Calculated properties

When hexagonal Si₂CGe in P6₃mc, no. 186 is calculated with DFT-PBEsol, the cell volume V is 120.3 Å³ and the number of formula units Z is 2. When monoclinic ordered Ca₂SnTe₁.₅Se₁.₅ in C2/m, no. 12 is calculated with DFT-r2SCAN, the cell volume V (24 atoms) is 713.9 Å³. When orthorhombic lanthanum gallium oxide in Pnma, no. 62 is calculated with BLYP, the cell volume V (Z = 4) is 254.2 Å³. We ran r²SCAN+rVV10 on monoclinic gold monosulfide in C2/m, no. 12 and found that its cell volume V is 172.5 Å³ and its number of formula units Z is 4.